DFT results

crystal  symmetry  case  measured  method  remark  result
LaYCu<sub>2</sub>  #38  -  -  r2SCAN meta-GGA  -  interband ε2 (0.5 eV) 103; interband ε2 (0.75 eV) 52; interband ε2 (1 eV) 40; interband ε2 (1.25 eV) 32; interband ε2 (1.5 eV) 23; interband ε2 (2 eV) 12
Sr<sub>5</sub>W<sub>3</sub>O<sub>14</sub>  #9  -  -  r2SCAN meta-GGA  -  strongest infrared line 541 cm-1; strongest infrared line's intensity 3634 km/mol; total infrared intensity 25131 km/mol; highest polar longitudinal frequency 954 cm-1
TaSn  #198  -  -  r2SCAN meta-GGA  -  density 12.51 g/cm³; cohesive energy 5.56 eV/atom; states at Fermi level 0.342 per eV per atom
germanium dioxide (GeO<sub>2</sub>)  #87  -  -  r2SCAN shifted to the HSE06 gap  -  onset of direct absorption at 1 per μm 5.58 eV; theoretical onset above band gap 0.61 eV; onset of direct absorption at 10 per μm 6.25 eV; direct absorption at 589 nm 0.00 per μm; efficiency of an ideal solar cell 0.5 μm thick by direct absorption 0.0 %
Ag<sub>2</sub>AuIn  #123  -  -  PET-OMat-S (machine-learned potential)  -  lowest optical phonon at the zone centre (negative if imaginary) 61.58 cm⁻¹
P63/mmc AuSn(10-10) on Pm-3m BaSnO3(110), fit 2  -  -  -  r2SCAN+rVV10 with HSE06 band edges  this method failed a lab check: a barrier's change between two metals on one substrate  electron barrier -0.466 eV; hole barrier 3.05 eV
Ag2ZnIn2S5  Cm  Sn on In's site, site 2a at 0.6 0 0.61, in the growth that favours it most  -  r2SCAN with HSE06 band edges  further charges may be stable  formation energy with Fermi level in mid gap 0.21 eV
CrIr<sub>4</sub>  -  (110) film, ~8 Å thick ({210} of the parent cubic lattice), outermost Ir replaced by Ni  -  SCAN+rVV10  -  density of states within about 0.2 eV of the Fermi level 1.216 states/eV per atom; spin polarisation near the Fermi level 6.81 %; largest spin moment on one atom 2.439 μB
SnSe on MoSi2N4  -  -  -  r2SCAN+rVV10  -  binding energy 19.00 meV/Å²; spacing 3.397 Å; interface dipole 0.211 eV
SrCuSeF  #129  Cu vacancy  -  DD-RSH-CAM  -  transition level above valence band (0/-1) 0.11 eV; transition level below conduction band (0/-1) 3.34 eV
MnNi<sub>2</sub>P  #123  -  -  SOGGA11  doubtful: it includes the strain energy of another functional's geometry  formation energy -0.25 eV per atom
C26H38Cl2N2O4Ru2  P-1  -  -  r2SCAN+rVV10  -  quadrupole coupling size (Ru) 80.4 MHz; highest NQR line (Ru) 22.3 MHz; field gradient Vzz (Cl) 15.9 ×10²¹ V/m²; field gradient's asymmetry (Cl) 0.10; quadrupole coupling size (Cl) 31.3 MHz; highest NQR line (Cl) 15.7 MHz
LiFe2I6  C2/c  -  -  r2SCAN+U+rVV10  -  formation energy -0.51 eV per atom
W3N  P6322  -  -  MACE-MPA-0 (machine-learned potential)  -  lowest optical phonon at the zone centre (negative if imaginary) 29.59 cm⁻¹
Rb2CaCdCl6  Fm-3m  -  -  r2SCAN+rVV10  -  field gradient Vzz (Rb) 0.00 ×10²¹ V/m²; field gradient Vzz (Ca) 0.00 ×10²¹ V/m²; field gradient Vzz (Cd) 0.00 ×10²¹ V/m²; field gradient Vzz (Cl) 7.01 ×10²¹ V/m²; field gradient's asymmetry (Cl) 0.00; quadrupole coupling size (Cl) 13.9 MHz
palladium silicide (Pd<sub>2</sub>Si)  #129  -  Pd2Si (P-62m): formation enthalpy = -240 kJ/mol (298 K)  TM  doubtful: it includes the strain energy of another functional's geometry  formation energy -0.67 eV per atom